DFT results

When ScHf4TaGe4 [#83] is calculated with DFT-r2SCAN, the formation enthalpy is -0.72 eV atom⁻¹. When a random alloy of Ca0.75Y0.25Mn2Ge2 [I4/mmm] is calculated with DFT-r2SCAN, the formation enthalpy is -0.53 eV atom⁻¹. We ran r2SCAN+rVV10 on KCr2Se4 [#10] and found that its formation enthalpy is -0.94 eV atom⁻¹. We ran DFT-r2SCAN on PdSc2NpO8 [#65] and found that its formation enthalpy is -2.69 eV atom⁻¹. When Cu6TiIn [#11] (2 + 2 superlattice) is calculated with DFT-HSE06, the formation enthalpy is -0.03 eV atom⁻¹. We ran DFT-PBEsol on Fe8Co [#139] and found that its formation enthalpy is 0.00 eV atom⁻¹. We ran DFT-r2SCAN on CoRh14Pt [#38] and found that its formation enthalpy is 0.02 eV atom⁻¹. When post-perovskite MgGeO3 is calculated with PBEsol+D3(BJ) (remark: doubtful: it includes the strain energy of another functional's geometry), the formation enthalpy is -2.21 eV atom⁻¹. In the lab, MgGeO3 (phase not stated) shows a formation enthalpy of -1208.3 kJ/mol (298 K).